1. Sc4BiSb3 (space group Cmmm): r²SCAN+SOC unit-cell volume (Z = 2) 412.9 Å³, volume per atom 25.81 Å³
2. Ag2GaBTe4 (space group I-4): PBEsol+D3 unit cell volume (Z = 2) 423.3 Å³
3. ilmenite-type ZnSnO3 (space group R-3): r²SCAN unit cell volume (hexagonal axes) 341.9 Å³, number of atoms in the cell 30
4. MnS (space group I-4m2): MACE-MPA-0 (machine-learned potential) (remark: doubtful) volume of the unit cell 91.17 Å³, number of atoms in the cell 4
5. GaSe (space group C2/m): DFT-LDA (remark: doubtful: it relaxed to a cell whose proportions differ from the given one's by over 8%) unit cell volume (Z = 4) 186.1 Å³, volume per atom 23.27 Å³
6. InNiSb (space group F-43m): TM volume of the unit cell 234.1 Å³, number of formula units Z 4
7. Rb2LiDyBr6 (space group Fm-3m): r²SCAN+rVV10 unit cell volume 1277 Å³, number of formula units Z 4
8. Ba2Sc2O5 (space group P4/mmm): r²SCAN conventional cell volume (Z = 1) 141.2 Å³, volume per atom 15.69 Å³
9. MgZr3Cu2NiAl2 (space group Amm2): PET-OMat-S (machine-learned potential) volume of the unit cell 304.9 Å³, number of formula units Z 2
10. NiInSn (space group Ima2): r²SCAN+rVV10 cell volume V (Z = 4) 218.3 Å³
11. InI (space group Cmcm): optB86b-vdW volume of the conventional unit cell (8 atoms) 291.9 Å³
12. SnSiGe2 (space group Fmm2): PET-OMAD-S (machine-learned potential) unit cell volume 418.9 Å³, number of formula units Z 4